Calculated properties

Na2PtH4 (space group I4/mmm, #139), (001) biaxial strain, ε = +1% by PBEsol → K0 24 GPa
CrB3P5 (space group P3m1, #156) by r2SCAN → K0 162 GPa
K6Co4O11 (space group C2/m, #12) by r2SCAN+U → K0 39 GPa
TiNb2MoN4 (space group R-3m, #166) by PBE → K0 311 GPa
NbMo (space group Pm-3m), 1 + 1 superlattice by PBEsol → K0 232 GPa
BaCaAuBi (space group F-43m), no spin by r2SCAN+rVV10 → K0 40 GPa
NaNiTe (space group P4/nmm, #129) by r2SCAN+rVV10 → K0 45 GPa
Cs3AuPbGe3 (space group Pmn21, #31) by r2SCAN+rVV10 → K0 19 GPa
Ta2Mo3 (space group R-3m, #166) by PBEsol → K0 253 GPa
chalcopyrite Ga2PAs by PBEsol (remark: doubtful: the result may have an error that comes from the set-up or the analysis) → K0 69 GPa
Zr3Co (space group Cmcm, #63), nonmagnetic calculation by r2SCAN → K0 101 GPa
Al4As3P (space group P-43m, #215) by MACE-MPA-0 (machine-learned potential) → K0 89 GPa